- C$_4$H$_{12}$I$_4$N$_2$ in P-1, No. 2: r2SCAN+rVV10 conventional cell volume 310.9 Å³, number of atoms in the cell 22, volume per atom 14.13 Å³
- PdSi$_2$ in Pnnm, No. 58: r2SCAN+rVV10 volume of the conventional unit cell 94.30 Å³, number of formula units Z 2
- SnAlNi in F-43m, No. 216: r²SCAN cell volume V 204.7 Å³, number of formula units Z 4
- HfO$_2$ (hafnia) in Pmn2$_1$, No. 31: DFT-LDA volume of the unit cell 64.45 Å³, number of atoms in the cell 6